## SnAc₂Te₄Se₃ (Ama2, No. 40), wavelength: 633, thickness: 10
r²SCAN+rVV10 results
minimum principal-axis plasma energy ħω_p,min: 0.10 eV
plasma frequency anisotropy ωp,mid/ωp,max along the principal axes: 0.99
633 nm reflectivity: 44 %
quasi-static Q_LSPR (−ε1/ε2) at 633 nm: 0.00
L*: 66
CIE a*: 7